With DFT (r2SCAN), we obtain for monoclinic Ta2NbW8 in C2/m, no. 12 a stiffness matrix element C11 of 476 GPa, a stiffness matrix element C12 of 184 GPa, a stiffness matrix element C13 of 191 GPa, a stiffness matrix element C22 of 481 GPa, a stiffness matrix element C23 of 188 GPa and a stiffness matrix element C33 of 467 GPa.
Calculations on orthorhombic Ti2PdAu2 in Cmcm, no. 63 with DFT (r2SCAN) yield a stiffness matrix element C44 of 21.6 GPa, a stiffness matrix element C55 of 49.8 GPa and a stiffness matrix element C66 of 54.3 GPa.
With DFT (r2SCAN), we obtain for monoclinic Na3Mg2NpS6 in C2/m, no. 12 a stiffness matrix element C46 of 3.3 GPa.
Calculations on monoclinic BaLa3Au4 in Pm, no. 6 with DFT (r2SCAN) yield a stiffness matrix element C46 of 1.6 GPa.
Calculations on monoclinic cobalt hydroxybromide in C2/m, no. 12 with r²SCAN+U yield a stiffness matrix element C44 of 16.9 GPa, a stiffness matrix element C55 of 23.4 GPa, a stiffness matrix element C66 of 40.2 GPa, a stiffness matrix element C15 of 0.9 GPa, a stiffness matrix element C25 of 5.2 GPa and a stiffness matrix element C35 of -12.5 GPa.
Calculations on monoclinic CuMn4O8 in C2/m, no. 12 with r²SCAN+U yield a stiffness matrix element C46 of 5.5 GPa.
Calculations on Y4Al4O11 in P1 with DFT (r2SCAN) yield a stiffness matrix element C11 of 349 GPa, a stiffness matrix element C12 of 115 GPa, a stiffness matrix element C13 of 137 GPa, a stiffness matrix element C22 of 263 GPa, a stiffness matrix element C23 of 122 GPa and a stiffness matrix element C33 of 342 GPa.
With DFT (r2SCAN), we obtain for tetragonal La2Zn4GaAl3 in P-4m2, no. 115 a stiffness matrix element C11 of 138 GPa, a stiffness matrix element C12 of 31.8 GPa, a stiffness matrix element C13 of 59.0 GPa, a stiffness matrix element C33 of 120 GPa, a stiffness matrix element C44 of 59.2 GPa and a stiffness matrix element C66 of 49.3 GPa.
Calculations on CsUO3Br in P21/m with r²SCAN+rVV10 yield a stiffness matrix element C11 of 52.5 GPa, a stiffness matrix element C12 of 23.6 GPa, a stiffness matrix element C13 of 13.2 GPa, a stiffness matrix element C22 of 98.4 GPa, a stiffness matrix element C23 of 12.1 GPa and a stiffness matrix element C33 of 34.7 GPa.
Calculations on monoclinic vanadium(III) sulfate in C2/c, no. 15 with r²SCAN+U yield a stiffness matrix element C11 of 132 GPa, a stiffness matrix element C12 of 26.9 GPa, a stiffness matrix element C13 of 68.1 GPa, a stiffness matrix element C22 of 108 GPa, a stiffness matrix element C23 of 79.2 GPa and a stiffness matrix element C33 of 159 GPa.
Calculations on orthorhombic NiSnS in Pca21, no. 29 with DFT (r2SCAN) yield a stiffness matrix element C11 of 221 GPa, a stiffness matrix element C12 of 55.5 GPa, a stiffness matrix element C13 of 54.0 GPa, a stiffness matrix element C22 of 215 GPa, a stiffness matrix element C23 of 50.4 GPa and a stiffness matrix element C33 of 226 GPa.
Calculations on monoclinic Ca5Ni4 in C2/m, no. 12 with DFT (r2SCAN) yield a stiffness matrix element C11 of 41.9 GPa, a stiffness matrix element C12 of 37.3 GPa, a stiffness matrix element C13 of 26.3 GPa, a stiffness matrix element C22 of 72.1 GPa, a stiffness matrix element C23 of 33.4 GPa and a stiffness matrix element C33 of 60.5 GPa.
With DFT (r2SCAN), we obtain for tetragonal aluminum phosphate in I-4, no. 82 a stiffness matrix element C16 of -3.1 GPa.
With DFT (r2SCAN), we obtain for orthorhombic La4ScAg3 in Pmmm, no. 47 a stiffness matrix element C11 of 60.9 GPa, a stiffness matrix element C12 of 38.5 GPa, a stiffness matrix element C13 of 38.4 GPa, a stiffness matrix element C22 of 79.5 GPa, a stiffness matrix element C23 of 30.2 GPa and a stiffness matrix element C33 of 78.5 GPa.
With DFT (r2SCAN), we obtain for monoclinic Ti6C5O in C2/m, no. 12 a stiffness matrix element C46 of 2.4 GPa.
With DFT (r2SCAN), we obtain for tetragonal BeZnSi2As4 in I-4, no. 82 a stiffness matrix element C16 of 0.6 GPa.
With DFT (r2SCAN), we obtain for tetragonal ScZrAuIn in P4mm, no. 99 a stiffness matrix element C11 of 131 GPa, a stiffness matrix element C12 of 74.1 GPa, a stiffness matrix element C13 of 91.5 GPa, a stiffness matrix element C33 of 138 GPa, a stiffness matrix element C44 of 62.8 GPa and a stiffness matrix element C66 of 42.6 GPa.
Calculations on orthorhombic YGeSb in Cmcm, no. 63 with DFT (r2SCAN) yield a stiffness matrix element C11 of 142 GPa, a stiffness matrix element C12 of 36.4 GPa, a stiffness matrix element C13 of 60.5 GPa, a stiffness matrix element C22 of 113 GPa, a stiffness matrix element C23 of 38.3 GPa and a stiffness matrix element C33 of 144 GPa.
Calculations on monoclinic Ca2In2Ga in C2/m, no. 12 with DFT (r2SCAN) yield a stiffness matrix element C44 of 37.4 GPa, a stiffness matrix element C55 of 31.1 GPa, a stiffness matrix element C66 of 24.0 GPa, a stiffness matrix element C15 of -1.2 GPa, a stiffness matrix element C25 of 6.6 GPa and a stiffness matrix element C35 of -2.4 GPa.
With DFT (r2SCAN), we obtain for tetragonal ZnBeSe2 in I-42d, no. 122 a stiffness matrix element C11 of 111 GPa, a stiffness matrix element C12 of 53.9 GPa, a stiffness matrix element C13 of 53.4 GPa, a stiffness matrix element C33 of 106 GPa, a stiffness matrix element C44 of 53.7 GPa and a stiffness matrix element C66 of 54.3 GPa.
With DFT (r2SCAN), we obtain for CaAsP2 in P-1 a stiffness matrix element C44 of 31.1 GPa, a stiffness matrix element C55 of 36.5 GPa, a stiffness matrix element C66 of 38.4 GPa, a stiffness matrix element C14 of 4.1 GPa, a stiffness matrix element C15 of -4.4 GPa and a stiffness matrix element C16 of -10.3 GPa.
Calculations on rhombohedral Ca2MgPt3 in R-3m, no. 166 with DFT (r2SCAN) yield a stiffness matrix element C11 of 194 GPa, a stiffness matrix element C12 of 73.0 GPa, a stiffness matrix element C13 of 66.2 GPa, a stiffness matrix element C33 of 174 GPa, a stiffness matrix element C44 of 30.9 GPa and a stiffness matrix element C14 of 7.0 GPa.
Calculations on triclinic NbP2Se6 in P1, no. 1 with r²SCAN+rVV10 yield a stiffness matrix element C44 of 9.4 GPa, a stiffness matrix element C55 of 8.7 GPa, a stiffness matrix element C66 of 21.1 GPa, a stiffness matrix element C14 of 0.3 GPa, a stiffness matrix element C15 of 2.9 GPa and a stiffness matrix element C16 of 0.2 GPa.
With DFT (r2SCAN), we obtain for orthorhombic Bi2CuScS5 in Cmc21, no. 36 a stiffness matrix element C44 of 26.5 GPa, a stiffness matrix element C55 of 24.7 GPa and a stiffness matrix element C66 of 15.3 GPa.
With DFT (r2SCAN), we obtain for trigonal PdCuAl3 in P3m1, no. 156 a stiffness matrix element C11 of 220 GPa, a stiffness matrix element C12 of 83.3 GPa, a stiffness matrix element C13 of 64.6 GPa, a stiffness matrix element C33 of 293 GPa, a stiffness matrix element C44 of 76.0 GPa and a stiffness matrix element C14 of 6.2 GPa.
Calculations on cubic Cr3Co2N in P4132, no. 213 with DFT (r2SCAN) yield a stiffness matrix element C11 of 293 GPa, a stiffness matrix element C12 of 117 GPa and a stiffness matrix element C44 of 123 GPa.
With r²SCAN+rVV10, we obtain for triclinic C15H10ClNO in P-1, no. 2 a stiffness matrix element C45 of 2.1 GPa, a stiffness matrix element C46 of -0.9 GPa and a stiffness matrix element C56 of -0.8 GPa.
Calculations on triclinic Li12Mo5O17 in P-1, no. 2 with r²SCAN+U yield a stiffness matrix element C24 of 10.6 GPa, a stiffness matrix element C25 of 2.5 GPa, a stiffness matrix element C26 of 17.2 GPa, a stiffness matrix element C34 of 5.1 GPa, a stiffness matrix element C35 of 5.5 GPa and a stiffness matrix element C36 of -1.7 GPa.
With DFT (r2SCAN), we obtain for monoclinic CuHf2F11 in C2/c, no. 15 a stiffness matrix element C44 of 25.8 GPa, a stiffness matrix element C55 of 35.7 GPa, a stiffness matrix element C66 of 67.6 GPa, a stiffness matrix element C15 of -9.5 GPa, a stiffness matrix element C25 of -9.0 GPa and a stiffness matrix element C35 of -12.8 GPa.
With DFT (r2SCAN), we obtain for monoclinic FeV2Se4 in Cm, no. 8 a stiffness matrix element C46 of 4.3 GPa.
Calculations on trigonal Sr3Mn2MoO9 in P-3m1, no. 164 with r²SCAN+U yield a stiffness matrix element C11 of 275 GPa, a stiffness matrix element C12 of 100 GPa, a stiffness matrix element C13 of 95.1 GPa, a stiffness matrix element C33 of 285 GPa, a stiffness matrix element C44 of 81.1 GPa and a stiffness matrix element C14 of 8.2 GPa.
With DFT (r2SCAN), we obtain for tetragonal LaY3Co8P8 in P4/mmm, no. 123 a stiffness matrix element C11 of 302 GPa, a stiffness matrix element C12 of 63.4 GPa, a stiffness matrix element C13 of 95.3 GPa, a stiffness matrix element C33 of 189 GPa, a stiffness matrix element C44 of 108 GPa and a stiffness matrix element C66 of 100 GPa.